{"formula": "orthorhombic CdSnSbP", "sg": "I212121", "xc": "HSE06+SOC", "intrinsic Seebeck coefficient along the a axis at 300 K [μV K⁻¹]": -317, "intrinsic Seebeck coefficient along the a axis at 600 K [μV K⁻¹]": -182, "intrinsic Seebeck coefficient along the a axis at 900 K [μV K⁻¹]": -127, "Seebeck coefficient along b at zero doping and T = 300 K [μV K⁻¹]": -335, "Seebeck coefficient along b at zero doping and T = 600 K [μV K⁻¹]": -178, "Seebeck coefficient along b at zero doping and T = 900 K [μV K⁻¹]": -120}
{"formula": "orthorhombic AgH2OCl", "sg": "Pmma", "case": "under biaxial strain of +2% in the (001) plane", "xc": "DD-r2SCANH", "theoretical smallest direct gap [eV]": 4.346, "median optical transition energy [eV]": 11.91}
{"formula": "hexagonal zinc monoxide", "sg": "P63mc", "xc": "r2SCAN", "modulus of rigidity (G) [GPa]": 41.4, "Young's modulus E [GPa]": 114, "Poisson's ratio (μ)": 0.37, "calculated density [g/cm^3]": 5.73, "bulk modulus (K) [GPa]": 150, "AU": 0.26, "measured": "ZnO (wurtzite, P63mc): Young's modulus 124 GPa, Poisson's ratio 0.353 (single crystal, average computed from measured stiffnesses), bulk modulus 142.4 GPa; ZnO (zincite, P63mc): shear modulus 44.2 GPa (polycrystal, 298 K, 99% dense, ultrasonic interferometry), density 5.66 g/cm³ (293 K)"}
{"formula": "monoclinic ordered Ga0.75Al0.25N", "sg": "Cm", "xc": "r2SCAN", "static relative permittivity": 9.4}
{"formula": "orthorhombic trigallium heptachloride", "sg": "Pna21", "xc": "r2SCAN+rVV10", "number of electrons in occupied 4s states per Ga atom": 1.2, "occupied Ga 4s band center relative to the valence band maximum [eV]": -4.53, "number of electrons in occupied 4p states per Ga atom": 1.2, "number of electrons in occupied 3p states per Cl atom": 5.4, "occupied Cl 3p band center relative to the valence band maximum [eV]": -2.06}
{"formula": "perovskite YGaO3", "xc": "r2SCAN", "r2SCAN band gap at 300 K [eV]": 4.09}
{"formula": "monoclinic Ni(VO)2(PO4)2", "sg": "P21/c", "xc": "r2SCAN+U", "theoretical Eg [eV]": 1.71}
{"formula": "hexagonal GdPdTl", "sg": "P-62m", "xc": "r2SCAN", "unscreened free-electron (Drude) plasma energy [eV]": 3.56, "minimum Drude plasma frequency over polarization directions [eV]": 3.00, "first (lowest) plasmon energy [eV]": 11.29, "Q_LSP (−ε′/ε″) at 633 nm": 0.02, "percentage of solar radiation absorbed by an opaque slab [%]": 45, "visible light transmittance of a 10 nm film [%]": 28}
{"formula": "orthorhombic TlCrO4", "sg": "Pnma", "xc": "r2SCAN", "number of electrons in occupied 6s states per Tl atom": 1.3, "occupied Tl 6s band center relative to the valence band maximum [eV]": -2.62, "number of electrons in occupied 6p states per Tl atom": 0.5, "occupied Tl 6p band center relative to the valence band maximum [eV]": -3.23, "number of electrons in occupied 3d states per Cr atom": 3.9, "occupied Cr 3d band center relative to the valence band maximum [eV]": -3.56}
{"formula": "rhombohedral CsMoBr6", "sg": "R-3m", "xc": "r2SCAN+U+rVV10", "K0 [GPa]": 16}
{"formula": "tetragonal LiEuPS4", "sg": "I41/acd", "xc": "r2SCAN", "remark": "without LO-TO splitting", "highest phonon wavenumber at q = 0 (without LO–TO splitting) [cm-1]": 583}
{"formula": "BiSiSe3", "sg": "R-3", "xc": "HSE06+SOC", "ratio of a-axis electrical conductivity to relaxation time at 600 K without doping [×10¹⁸ per Ω m s]": 0.0027, "ratio of a-axis electrical conductivity to relaxation time at 900 K without doping [×10¹⁸ per Ω m s]": 0.052, "c-axis electrical conductivity per relaxation time σ/τ of the undoped material at 600 K [×10¹⁸ per Ω m s]": 0.0018, "c-axis electrical conductivity per relaxation time σ/τ of the undoped material at 900 K [×10¹⁸ per Ω m s]": 0.033}
{"formula": "pyrite-type manganese ditelluride", "xc": "optB88-vdW", "Mn spin moment [Bohr magnetons]": 3.28, "measured": "ordered moment 5 μB (pyrite, for Mn)"}
{"formula": "Tl2CuMnCl6", "sg": "C2/m", "case": "spins 120° spiral", "xc": "PBEsol", "mean nearest-neighbour distance [angstrom]": 2.589}
{"formula": "tetragonal Hg2MgSTe2", "sg": "I-4m2", "case": "under biaxial strain of -0.5% in the (110) plane", "xc": "r2SCAN", "mean atomic volume [Å3/atom]": 31.5}
{"formula": "(11-20)-oriented rhombohedral Sc4Ir3Ag surface", "sg": "R-3m", "case": "slab thickness = 4.6 Å", "xc": "r2SCAN", "remark": "doubtful", "N(E) within ~0.2 eV of EF [states/eV per atom]": 0.571}
{"formula": "Ge3Cl8", "sg": "P21/c", "xc": "LDA", "remark": "doubtful: it includes the strain energy of another functional's geometry", "enthalpy of formation [eV/atom]": -0.91}
{"formula": "orthorhombic TcI2Cl2", "sg": "Immm", "xc": "r2SCAN+rVV10", "Neel temperature [K]": 48, "magnetic transition temperature (MFA) [K]": 459, "paramagnetic Curie–Weiss temperature [K]": -508, "magnon band width [meV]": 58, "maximum magnon velocity [km s⁻¹]": 30, "slowest magnon speed [km s⁻¹]": 14}
{"formula": "VSn", "sg": "R-3m", "xc": "vdW-DF3-opt2", "theoretical Eg [eV]": 0.00}
{"formula": "Li2TiF6", "sg": "P42/mnm", "case": "at 3 GPa", "xc": "HSE06", "theoretical smallest direct gap [eV]": 6.780}
{"formula": "orthorhombic CoPt6Ni5", "sg": "Cmmm", "xc": "PBEsol+DMFT", "theoretical Eg [eV]": 0.00}
{"formula": "orthorhombic RbEuI3", "sg": "Cmcm", "case": "evaluated at temperature T = 300 K", "xc": "r2SCAN+rVV10", "median heat-carrier MFP [nm]": 3.4, "median speed of heat-carrying phonons [km s⁻¹]": 1.1, "median phonon lifetime (heat-carrying modes) [ps]": 3.8}
{"formula": "monoclinic Sr2CoNpO6", "sg": "P21/c", "xc": "r2SCAN+U", "⟨q_Bader⟩(Sr) [e]": 1.63, "⟨q_Bader⟩(Co) [e]": 1.44, "⟨q_Bader⟩(Np) [e]": 2.71, "⟨q_Bader⟩(O) [e]": -1.24}
{"formula": "monoclinic Rb2KPuBr6", "sg": "P21/c", "xc": "r2SCAN+rVV10", "Pu magnetic moment [Bohr magnetons]": 4.79}
{"formula": "Pt5Au3", "sg": "Cmmm", "xc": "r2SCAN", "plasma frequency [eV]": 5.69, "RMS Fermi velocity [×10⁵ m/s]": 4.70, "ρλ [×10⁻¹⁶ Ω m²]": 8.43, "minimum plasma frequency [eV]": 5.55, "maximum plasma frequency [eV]": 5.78, "electrical resistivity times electron mean free path (ρ·λ) for transport along the best axis [×10⁻¹⁶ Ω m²]": 8.08}
{"formula": "orthorhombic BaGe6N8", "sg": "Imm2", "xc": "r2SCAN", "modulus of rigidity (G) [GPa]": 79, "Young's modulus E [GPa]": 197}
{"formula": "tetragonal Rb2InH5", "sg": "P4/mmm", "xc": "LDA", "theoretical smallest direct gap [eV]": 1.362}
{"formula": "Mg2Au4ZnIn", "sg": "R-3m", "xc": "r2SCAN", "remark": "metallic, and in good metals electrons carry most of the heat", "bulk-to-shear modulus ratio": 5.28, "compressional wave velocity [km s⁻¹]": 3.27, "vt [km s⁻¹]": 1.27, "vm [km s⁻¹]": 1.44, "characteristic Debye temperature Θ [K]": 165, "κ_min [W/mK]": 0.48}
{"formula": "orthorhombic V5Ge", "sg": "Cmmm", "xc": "PBEsol", "lowest q = 0 optical phonon frequency ν_opt (minus sign if imaginary) [cm-1]": 124.0}
{"formula": "V7Si", "sg": "I4/mmm", "case": "(100) surface, 4.2 Å film", "xc": "LDA", "remark": "doubtful: it includes the strain energy of another functional's geometry", "specific surface energy [J m⁻²]": 2.70}
{"formula": "CaMgSe2", "sg": "P4/mmm", "case": "-1.5% biaxial strain in the (100) plane, other dimensions held", "xc": "r2SCAN", "mean nearest-neighbour distance [angstrom]": 2.825, "shortest Ca–neighbor distance in the first coordination shell [angstrom]": 2.825, "longest Ca–neighbour distance in the first coordination sphere [angstrom]": 2.845}
{"formula": "(001)-oriented monoclinic MgTi14O25 surface", "sg": "C2/c", "case": "terminated by 5 O, with Ti5O5 beneath, from the bulk band edges", "xc": "r2SCAN+U", "surface EA [eV]": 3.95}